DFT results

DFT (r2SCAN) predicts that ordered LaZnAl0.75In0.25 (Pm) (-0.75% uniaxial strain along [100]) has a longest In–neighbour distance in the first coordination sphere of 3.489 angstrom and an average lateral strain of 0.214 %.